At the GAM level, Nb3Fe2Pd (space group P4/mmm) (remark: doubtful) shows a unit-cell volume of 93.61 Å³ and a number of atoms in the cell of 6.
At the DFT (r2SCAN) level, rhombohedral AlCr2ScO6 (space group No. 146) shows a cell volume (hexagonal axes) of 296.0 Å³, a number of atoms in the cell of 30 and a volume per atom of 9.865 Å³.
According to DFT-PBEsol, orthorhombic CuSbTe (space group No. 31) has a conventional cell volume of 139.6 Å³ and a number of atoms in the cell of 6.
According to hybrid DFT (HSE06), Ba2InSbO6 (space group Fm-3m) has a conventional cell volume of 566.3 Å³ and a number of formula units Z of 4.
At the r2SCAN0 level, tetragonal Au2Er (space group No. 139) shows a volume of the unit cell of 120.2 Å³ and a number of atoms in the cell of 6.
At the DFT (r2SCAN) level, rhombohedral RuRbF6 (space group No. 166) shows a unit-cell volume (hexagonal axes) of 389.5 Å³ and a number of formula units Z of 3.
At the r2SCAN+rVV10 level, monoclinic SnO5Se (space group No. 15) shows a unit cell volume (Z = 4) of 394.2 Å³.
According to SevenNet-l3i5 (machine-learned potential), tetragonal Ni4Hf (space group No. 87) has a conventional cell volume of 125.7 Å³ and a number of atoms in the cell of 10.
According to DFT (r2SCAN), triclinic CdZn3Be2Se4Te2 (space group No. 1) has a cell volume of 281.8 Å³ and a number of formula units Z of 1.
According to DFT-PBEsol, monoclinic Ni3PdGe2Si2 (space group No. 6) has a cell volume of 105.5 Å³, a number of formula units Z of 1 and a volume per atom of 13.19 Å³.
According to CHGNet 0.3.0 (machine-learned potential), BaSrCrO3 (space group Imm2) (remark: not the ground state; doubtful: it relaxed to a cell whose proportions differ from the given one's by over 8%) has a unit cell volume (12 atoms) of 200.1 Å³ and a volume per atom of 16.67 Å³.
According to DFT (r2SCAN), Heusler ScPd2Al (space group Fm-3m) has a unit-cell volume of 255.2 Å³ and a number of atoms in the cell of 16.
According to DFT-PBEsol, orthorhombic RhCaSe3 (space group No. 63) has a conventional cell volume (20 atoms) of 403.1 Å³ and a volume per atom of 20.15 Å³.
According to DFT (r2SCAN), monoclinic AlGa2BiO6 (space group No. 15) has a unit-cell volume (40 atoms) of 540.4 Å³ and a volume per atom of 13.51 Å³.
According to r2SCAN+rVV10, CsCuMnSe2 (space group Cmme) has a unit cell volume of 532.6 Å³ and a number of formula units Z of 4.
According to HSE06+D3, rhombohedral SbGaSe2Te (space group No. 160) has a unit cell volume (hexagonal axes) of 425.0 Å³ and a number of formula units Z of 3.